Sm$_{3}$Co$_{2}$Ge$_{4}$ in C2/m | r2SCAN | states at the Fermi level per eV per atom of its element (Sm 5d): 0.55 | states at the Fermi level per eV per atom of its element (Co 3d): 0.72 | states at the Fermi level per eV per atom of its element (Ge 4s): 0.020 | states at the Fermi level per eV per atom of its element (Ge 4p): 0.19
BeGeN$_{2}$ in I-42d | r2SCAN (remark: without LO-TO splitting) | highest zone-center phonon: 786 cm-1
orthorhombic SrH$_{2}$(011) on top of cubic PbS(100) | r2SCAN+rVV10 | work of separation: 0.63 J/m² | shortest distance across: 2.27 Å | interface dipole: -0.64 eV
Ba$_{2}$LuTcO$_{6}$ in Fm-3m | r2SCAN | magnetisation: 0.16 T | spin polarisation at Fermi level: 100 %
VTeI in P2$_{1}$/m | r2SCAN+rVV10 | Curie temperature: 424 K | mean field temperature: 1340 K | Curie Weiss temperature: 1340 K | magnon bandwidth: 635 meV | spin wave stiffness: 281 meV Å² | exchange stiffness: 2.6 pJ/m
Nb$_{4}$AlC$_{2}$ in Cmcm | r2SCAN | bulk modulus: 215 GPa
Na$_{3}$Ag$_{3}$As$_{2}$ in R-3m, +3.6% uniaxial deformation along [1-100], cell otherwise fixed | HSE06 | calculated band gap: 0.9 eV
potassium lanthanum tetraphosphate (KLaP$_{4}$O$_{12}$) in P2$_{1}$, at 300 kelvin | r2SCAN | frequency below which heat is carried (50%): 42 cm-1 | frequency below which heat is carried (90%): 446 cm-1
ordered Sn$_{0.25}$Si$_{0.75}$ in P-4m2, +1.5% strain applied along the [100] axis | revM11 | calculated band gap: 4.4 eV
aluminium arsenide (AlAs) | r2SCAN+rVV10 | formation energy: -0.6 eV/atom [measured: formation enthalpy -27.8 kcal/mol, or -0.603 eV/atom (298 K)]
WMoS4 in P-3m1 | r2SCAN + spin-orbit coupling (remark: The undoped crystal's own electrons and holes change the coefficient by 10 μV/K or more up to 10¹⁸ per cm³ at 900 K, and the second set's often at heavier doping and lower temperature too. Those values hang on the gap, and on giving electrons and holes the same relaxation time. r2SCAN usually makes a gap too narrow. HSE06 gives these bands a gap of 1.33 eV) | undoped Seebeck coefficient (600 K): -109 μV/K | undoped Seebeck coefficient (900 K): -37 μV/K
Ca$_{3}$TlBi$_{2}$ in Immm | r2SCAN+rVV10 | density: 6.59 g/cm³ | energy above competing phases: -8 meV/atom | cohesive energy: 3.23 eV/atom | states at Fermi level: 0.13 per eV per atom
BaPt2ZnAl in I-4m2 | r2SCAN | wavelength (dip in reflectance): 440 nm | reflectance (dip in reflectance): 46 %
GaAl5PAs5 in P3m1, -2.4% biaxial strain in the (0001) plane | SCAN | volume: 22 Å³/atom
Sr3Ag4Zn2 in C2/m | r2SCAN | interband ε2 (0.5 eV): 77 | interband ε2 (0.75 eV): 28 | interband ε2 (1 eV): 18 | interband ε2 (1.25 eV): 16 | interband ε2 (1.5 eV): 15 | interband ε2 (2 eV): 9.6
CsHg$_{5}$Cl$_{11}$ in C2/m | r2SCAN+rVV10 | gap slope with pressure: -73.2 meV/GPa | calculated gap slope with log volume: 1.16 eV | hydrostatic bulk modulus: 15.9 GPa
monoclinic Ba$_{2}$ZnO$_{3}$(001)/cubic NiO(100) interface | r2SCAN+rVV10 with HSE06 band edges | valence offset (film less substrate): -0.26 eV | conduction offset (film less substrate): -0.41 eV
Hf$_{2}$ZrIrAu$_{2}$Al$_{3}$ in Amm2, neutral Zr monovacancy (VZr), supercell of 36 atoms | r2SCAN+SOC | density of states within about 0.4 eV of the Fermi level: 0.508 states/eV per atom
α-BiB3O6 in C2 | r2SCAN | elastic constant (C46): -7.8 GPa
Sr$_{2}$CaGa$_{2}$ in R-3m | r2SCAN | bulk modulus: 29 GPa
Ca2 K2 S6 U1 in C2/m | r2SCAN+rVV10 | nearest neighbours (U–S): 2.56 Å | nearest neighbours (Ca–S): 2.81 Å | nearest neighbours (K–S): 3.16 Å
FrAlF$_{4}$·2H$_{2}$O in C2/c | r2SCAN shifted to the HSE06 gap | refractive index at long wavelengths: 1.46 | electronic permittivity: 2.13 | refractive index at 589 nm: 1.47 | birefringence at long wavelengths: 0.016 | birefringence at 589 nm: 0.016 | Abbe number: 100
Y$_{3}$GaS$_{6}$ in Cmc2$_{1}$, H at an interstitial site (H$_{i}$), growth conditions most conducive to defect formation | r2SCAN with HSE06 band edges | formation energy with Fermi level in mid gap: 1.36 eV
Mn2ZnGa in Fm-3m, (110) surface, 6.2 Å film | PBEsol | density of states within about 0.2 eV of the Fermi level: 0.710 states/eV per atom | spin polarisation near the Fermi level: -49.64 % | largest spin moment on one atom: 3.007 μB